Calculated properties

| Crystal | Symmetry | Case | Theory | Phonon frequency ω of the strongest Raman-active mode with 90 < ω < 400 cm⁻¹ [1/cm] | Differential Raman cross-section per unit volume of the most intense peak between 90 and 400 cm⁻¹ [10⁻⁹ per cm and steradian] | Total Raman dS/dΩ (non-LO modes, 90–400 cm⁻¹) [10⁻⁹ per cm and steradian] | Area of the dominant Raman band in the 90–400 cm⁻¹ window normalised to the whole-spectrum area [%] | Frequency of the highest optical mode at q = 0 neglecting LO–TO splitting [1/cm] |
|---|---|---|---|---|---|---|---|---|
| Cs4N9I | Im-3, No. 204 | window: 90 400 | DFT (PBEsol) | 108 | 1655.3 | 1706.2 | 93 | 2078 |